When NbNi₅Pd₃ (space group Imm2) (on the lattice of NbPd3Au5) is calculated with PBEsol+DMFT, the maximum dynamically screened moment of a d shell in the paramagnetic state is 0.782 μB and the largest instantaneous d-shell moment m_inst is 1.805 μB.
We ran PBEsol+DMFT on Hf₃CuCo₂ (space group P-3m1) and found that its maximum dynamically screened moment of a d shell in the paramagnetic state is 0.421 μB, its largest instantaneous d-shell moment m_inst is 1.499 μB and its ratio of the quasiparticle effective mass to the band mass is 1.422.
We ran PBEsol+DMFT on Hf₃NiO (space group Cmcm) and found that its maximum dynamically screened moment of a d shell in the paramagnetic state is 0.036 μB, its largest instantaneous d-shell moment m_inst is 1.064 μB and its ratio of the quasiparticle effective mass to the band mass is 1.051.
When TaNbRu (space group I4mm) is calculated with PBEsol+DMFT, the maximum dynamically screened moment of a d shell in the paramagnetic state is 0.142 μB, the largest instantaneous d-shell moment m_inst is 1.724 μB and the ratio of the quasiparticle effective mass to the band mass is 1.137.
When a Pd_Ca center in brownmillerite-type C2A (12.5% Pd) is calculated with PBEsol+DMFT, the maximum dynamically screened moment of a d shell in the paramagnetic state is 1.690 μB and the largest instantaneous d-shell moment m_inst is 1.765 μB.
We ran PBEsol+DMFT on ScTiAg₄ (space group P4/mmm) and found that its maximum dynamically screened moment of a d shell in the paramagnetic state is 0.593 μB and its largest instantaneous d-shell moment m_inst is 1.770 μB.
When TiSiC₂ (space group P6₃mc) (on the lattice of HfSiC2) is calculated with PBEsol+DMFT, the maximum dynamically screened moment of a d shell in the paramagnetic state is 0.037 μB and the largest instantaneous d-shell moment m_inst is 1.446 μB.
When K₂ZnCoH₆ (space group P-3m1) is calculated with PBEsol+DMFT, the maximum dynamically screened moment of a d shell in the paramagnetic state is 0.328 μB, the largest instantaneous d-shell moment m_inst is 1.265 μB and the ratio of the quasiparticle effective mass to the band mass is 1.414.